[optB88-vdW] K2CdGeSe4 (I-42m): cell volume = 441.7 Å³, number of atoms in the cell = 16, volume per atom = 27.61 Å³
[r²SCAN] Mn2O3 (dimanganese trioxide) (Ia-3): unit cell volume (80 atoms) = 835.2 Å³
[Tersoff (force field)] Ge9Si (R3m): cell volume V (hexagonal axes) = 670.4 Å³, number of formula units Z = 3
[GGA-PBE] Dy2Se3 (dysprosium sesquiselenide) (Pnma): unit cell volume (Z = 4) = 493.0 Å³, volume per atom = 24.65 Å³